First-principles data

formula & symmetry & system & method & remark & result \\
\hline
yttrium scandate (110) with a rhombohedral gallium oxide (01$\bar{1}$2) overlayer & - & - & r2SCAN+rVV10 & - & work per unit area to separate the interface into two free surfaces 2.11 J/m2; smallest cross-interface atomic separation 1.86 Å; interface dipole potential step ΔV 1.34 eV \\
magnesium beryllium selenide (Mg$_{7}$BeSe$_{8}$) & P3m1 & - & GGA-PBEsol & - & polycrystalline longitudinal sound velocity 4.638 km s⁻¹; polycrystalline transverse sound velocity 2.223 km s⁻¹; Debye temperature from elastic constants 255.1 K \\
Mn$_{3}$P$_{2}$O$_{8}$ & P2$_{1}$/c & at 300 K & r2SCAN+U & - & wavenumber below which modes carry 50% of the heat in a polycrystal with 100 nm grains 72 cm-1; wavenumber below which modes carry 90% of the heat in a polycrystal with 100 nm grains 252 cm-1 \\
orthorhombic MgGeN$_{2}$ & - & Ge antisite on the N site, site 4a at 0.1 0.14 0.41, in the growth that favours it most & r2SCAN with HSE06 band edges & further charges may be stable & defect formation enthalpy with the Fermi energy at midgap 4.60 eV \\
Co2TaGa & Fm-3m & (111) surface, ending in half a plane of Ga over Co & r²SCAN & - & WF 4.75 eV \\
CuZrGeAs & P4/nmm & electrons as charge carriers & r2SCAN + SOC & The undoped crystal's own electrons and holes change the coefficient by 10 μV/K or more up to 10²¹ per cm³ at 300 K, up to 10²¹ at 600 K and up to 10²¹ at 900 K, and the second set's often at heavier doping and lower temperature too. Those values hang on the overlap, and on giving electrons and holes the same relaxation time. r2SCAN can close a real gap & peak relaxation-time-normalized power factor at 600 K 5.0 ×10¹⁰ W/(m K² s); peak relaxation-time-normalized power factor at 900 K 10 ×10¹⁰ W/(m K² s) \\
potassium yttrium fluoride (K$_{3}$YF$_{6}$) & P2$_{1}$/c & - & r²SCAN & - & average volume per atom 18.5 Å³ per atom \\
Zn$_{2}$LiNaK$_{2}$S$_{4}$ & C222 & - & GGA-PBEsol & - & E$_{form}$ -1.03 eV atom⁻¹ \\